With DFT (r2SCAN), we obtain for Na5Mg7Ag2Sb7 (Pm, no. 6) a total magnetic moment of 0.00 μB per formula unit.
With r2SCAN+U, we obtain for Zn3Ni4O8 (R-3m, no. 166) a total magnetic moment of 0.00 μB per formula unit.